Compound, Space group, Method, Result
Sr3ZnGa, "Cmcm, No. 63", r2SCAN+rVV10, "electrons per atom (filled shells, Zn 3d) 10; band centre from the Fermi level (filled shells, Zn 3d) -7.25 eV; electrons per atom (filled shells, Ga 4s) 1.7; band centre from the Fermi level (filled shells, Ga 4s) -5.60 eV; electrons per atom (filled shells, Ga 4p) 3.4; band centre from the Fermi level (filled shells, Ga 4p) -0.94 eV"
KCu2InCl6, "R-3, No. 148", r2SCAN+rVV10, "electrons per atom (filled shells, In 5p) 1.4; electrons per atom (filled shells, Cl 3p) 5.5; band centre from the valence band top (filled shells, Cl 3p) -3.84 eV"
V3Ni4Si4, "Immm, No. 71", r²SCAN, "electrons per atom (filled shells, V 3d) 4.0; band centre from the Fermi level (filled shells, V 3d) -1.87 eV; electrons per atom (filled shells, Ni 3d) 8.9; band centre from the Fermi level (filled shells, Ni 3d) -2.69 eV; electrons per atom (filled shells, Si 3p) 3.1; band centre from the Fermi level (filled shells, Si 3p) -4.19 eV"
Sc8FeBi2, "Immm, No. 71", r²SCAN, "electrons per atom (filled shells, Sc 3d) 2.0; band centre from the Fermi level (filled shells, Sc 3d) -1.42 eV; electrons per atom (filled shells, Fe 3d) 7.0; band centre from the Fermi level (filled shells, Fe 3d) -1.81 eV; electrons per atom (filled shells, Bi 6s) 1.7; band centre from the Fermi level (filled shells, Bi 6s) -11.87 eV"
TaMoPt2, "I4/mmm, No. 139", r²SCAN, "electrons per atom (filled shells, Ta 5d) 3.9; band centre from the Fermi level (filled shells, Ta 5d) -3.09 eV; electrons per atom (filled shells, Mo 4d) 5.3; band centre from the Fermi level (filled shells, Mo 4d) -2.67 eV; electrons per atom (filled shells, Pt 5d) 8.8; band centre from the Fermi level (filled shells, Pt 5d) -4.44 eV"
Zr2Nb3Ge4, "P21/c, No. 14", r²SCAN, "electrons per atom (filled shells, Ge 4p) 2.9; band centre from the Fermi level (filled shells, Ge 4p) -3.80 eV"
BaAgScTe2Se, "Cmcm, No. 63", r2SCAN+rVV10, "electrons per atom (filled shells, Te 5s) 1.8; band centre from the valence band top (filled shells, Te 5s) -10.86 eV; electrons per atom (filled shells, Te 5p) 5.0; band centre from the valence band top (filled shells, Te 5p) -2.34 eV; electrons per atom (filled shells, Se 4p) 5.0; band centre from the valence band top (filled shells, Se 4p) -2.95 eV"
SrTeO3, "P21/c, No. 14", r²SCAN, "electrons per atom (filled shells, Te 5s) 1.3; band centre from the valence band top (filled shells, Te 5s) -7.79 eV; electrons per atom (filled shells, Te 5p) 2.0; band centre from the valence band top (filled shells, Te 5p) -3.81 eV; electrons per atom (filled shells, O 2p) 5.1; band centre from the valence band top (filled shells, O 2p) -2.04 eV"
Sc5Ru4Ga, P4/mmm, r²SCAN, "electrons per atom (filled shells, Ga 4p) 2.4; band centre from the Fermi level (filled shells, Ga 4p) -2.27 eV"
AgCdSb, "F-43m, No. 216", r2SCAN+rVV10, "electrons per atom (filled shells, Ag 4d) 9.8; band centre from the Fermi level (filled shells, Ag 4d) -5.48 eV; electrons per atom (filled shells, Cd 4d) 10; band centre from the Fermi level (filled shells, Cd 4d) -9.37 eV; electrons per atom (filled shells, Sb 5s) 1.8; band centre from the Fermi level (filled shells, Sb 5s) -9.48 eV"
AlPaVO6, "P312, No. 149", r²SCAN, "electrons per atom (filled shells, Al 3p) 0.6; band centre from the valence band top (filled shells, Al 3p) -5.64 eV; electrons per atom (filled shells, Pa 6d) 1.5; band centre from the valence band top (filled shells, Pa 6d) -5.20 eV; electrons per atom (filled shells, Pa 5f) 1.4; band centre from the valence band top (filled shells, Pa 5f) -3.70 eV"
Tl2TcF6, "P-3m1, No. 164", r²SCAN, "electrons per atom (filled shells, F 2p) 5.5; band centre from the valence band top (filled shells, F 2p) -4.04 eV"
Ba2BiV3O11, "P21/c, No. 14", r²SCAN, "electrons per atom (filled shells, V 3d) 3.0; band centre from the valence band top (filled shells, V 3d) -3.10 eV; electrons per atom (filled shells, O 2p) 4.9; band centre from the valence band top (filled shells, O 2p) -2.12 eV"
Sr2IrCuIn4, "Amm2, No. 38", r²SCAN, "electrons per atom (filled shells, Ir 5d) 8.3; band centre from the Fermi level (filled shells, Ir 5d) -2.13 eV; electrons per atom (filled shells, Cu 3d) 9.7; band centre from the Fermi level (filled shells, Cu 3d) -3.21 eV; electrons per atom (filled shells, In 5s) 1.3; band centre from the Fermi level (filled shells, In 5s) -5.61 eV"
HgCrMoF6, "P-31c, No. 163", r2SCAN+U, "electrons per atom (filled shells, F 2p) 5.6; band centre from the valence band top (filled shells, F 2p) -5.46 eV"
K3Fe5(PO4)6, C2/c, r2SCAN+U, "electrons per atom (filled shells, O 2p) 5.1; band centre from the valence band top (filled shells, O 2p) -3.07 eV"